DFT results

[HSE] melt-quenched amorphous Zr18.18Al18.18O63.64 (at.%), Al-site Sn (remark: this method missed its lab check; a learned potential made the glass): site-to-site standard deviation of the vertical transition level (0 → +1) relative to the valence band maximum = 0.68 eV, site-to-site standard deviation of the vertical transition level (0 → -1) relative to the valence band maximum = 0.42 eV, site-to-site standard deviation of the vertical transition level (-1 → 0) relative to the valence band maximum = 0.21 eV